Crystal  Symmetry  Theory  Remark  Total magnetization [μB per formula unit]
CaRuO5  P21/c  r²SCAN  -  0.00
CeVO4  I41/amd, tetragonal  revPBE  -  1.00
Nb6Mo3Fe  P21/m  r²SCAN  -  0.00
Fr2MoOI5  I4mm, tetragonal  MN15-L  not the ground state  1.00
WMoSeS3  Pnma, orthorhombic  r²SCAN  -  0.00
Pd5Te  C2/m  r²SCAN  -  0.00
YNi4Si  Cmmm, orthorhombic  r²SCAN  -  0.00
Pu2Tc3Ru3B4  P6/mmm, hexagonal  PBE  -  8.32
YCo3NiCu  P-6m2, hexagonal  r²SCAN  -  4.77
Fe3CoPt2Ni2  Pmmm, orthorhombic  TM  another spin order may be lower  12.23
BaPd(BO3)2  R-3, rhombohedral  r²SCAN  -  0.00
Na3K3Zn2NiO6  P31m, trigonal  vdW-DF2  another spin order may be lower  2.81
Sr2Mn4GaSi3  Amm2  BEEF-vdW  another spin order may be lower  8.12
δ-SrSiO3  -  HSEsol  -  0.00
NiCr2SnO6  R3, rhombohedral  AK13  another spin order may be lower  4.0
GdCdO2Br  P21/m, monoclinic  PBE+U  another spin order may be lower  7.0
Li2SnS3  C2/c  r²SCAN  -  0.00
Ba2GaSi3  Pmm2, orthorhombic  r²SCAN  -  0.00
Mn3Co4Ga  P4/mmm, tetragonal  r²SCAN  -  12.11
TaFe2Al5  I4/mmm, tetragonal  r²SCAN  -  0.00
CoTeO3  Pnma, orthorhombic  r²SCAN  not the ground state  3.0
La3As4  I4/mmm, tetragonal  r2SCAN+rVV10  -  0.00
Ba2SrTi3O9  Cmm2, orthorhombic  r²SCAN  -  0.00
ZnAl2As2Te  Cmc21  r²SCAN  -  0.00